Compound & Space group & System & Theory & Remark & Lowest plasmon resonance energy (max-conductivity or avg. polarization) [eV] \\
\hline
C49 HfSi2 & Cmcm & - & r²SCAN, for the best-conducting or the mean polarisation & - & 19.01 \\
CaPt2Ge2 & P4/nmm & wavelength: 633, thickness: 10 & PBEsol, for the best-conducting or the mean polarisation & - & 14.61 \\
Ca2Al3Si & R-3m & - & r²SCAN, for the best-conducting or the mean polarisation & - & 13.92 \\
alpha-RhBi$_2$ & - & - & r²SCAN, for the best-conducting or the mean polarisation & - & 15.10 \\
NaLi5Sn2 & R-3m & - & r²SCAN, for the best-conducting or the mean polarisation & - & 2.04 \\
LuScPd2 & Fm-3m & wavelength: 633, thickness: 10 & PBEsol, for the best-conducting or the mean polarisation & - & 11.41 \\
intermetallic SrCu & #194 & - & r²SCAN, for the best-conducting or the mean polarisation & - & 5.65 \\
ThCuSi (thorium copper silicide) & #194 & - & r²SCAN+rVV10, for the best-conducting or the mean polarisation & above a zero of ε1 at 0.66 eV that is too damped to count & 14.86 \\
intermetallic Mg$_2$Zn$_3$Ga & #194 & - & r²SCAN, for the best-conducting or the mean polarisation & - & 12.83 \\
S1 Se1 Y1 & #129 & - & r²SCAN+rVV10, for the best-conducting or the mean polarisation & - & 2.57 \\
intermetallic LiZnGa & #44 & wavelength: 300, thickness: 10 & PBEsol, for the best-conducting or the mean polarisation & - & 12.80 \\
ordered PtGa$_{0.5}$Al$_{1.5}$ & #224 & - & r²SCAN+rVV10, for the best-conducting or the mean polarisation & - & 3.00 \\